Simulation summary

Al$_{8}$Ir$_{2}$V (Immm, #71) was studied in r2SCAN, where its energy above hull equals 10 meV/atom, its cohesive energy equals 4.96 eV/atom, its states at Fermi level equals 0.14 per eV per atom, its unenhanced Sommerfeld coefficient equals 3.7 mJ/(mol K²), its density equals 6.58 g/cm³ and its formation energy with spin-orbit coupling equals -0.623 eV/atom.
Within r2SCAN+rVV10, Pd$_{3}$Ag$_{2}$Te$_{8}$ (C2/m, #12) is found to have an energy above hull of 70 meV/atom, a cohesive energy of 3.25 eV/atom, a states at Fermi level of 0.43 per eV per atom, an unenhanced Sommerfeld coefficient of 13.3 mJ/(mol K²), a density of 7.65 g/cm³ and a formation energy with spin-orbit coupling of -0.187 eV/atom.
Ir$_{4}$Mg (I4/m, #87) was studied in r2SCAN, where its energy above hull equals 76 meV/atom, its cohesive energy equals 6.20 eV/atom, its states at Fermi level equals 0.56 per eV per atom, its unenhanced Sommerfeld coefficient equals 6.65 mJ/(mol K²), its density equals 18.28 g/cm³ and its formation energy with spin-orbit coupling equals -0.152 eV/atom.
alpha-RbN$_{3}$ was studied in r2SCAN, where its vibrational entropy (50 K) equals 18.8 J/(mol K), its vibrational entropy (100 K) equals 48.8 J/(mol K), its vibrational entropy (200 K) equals 90.4 J/(mol K), its vibrational entropy (298 K) equals 118.4 J/(mol K), its vibrational entropy (600 K) equals 173.2 J/(mol K) and its vibrational entropy (1000 K) equals 218.4 J/(mol K). Experiment gives it a standard entropy of 120 J/(mol K) (tetragonal, 298 K).